Computed values

Q: What does r2SCAN meta-GGA give for Ba2PbF6 in Immm?
A: The formation energy per atom is -3.64 eV/atom.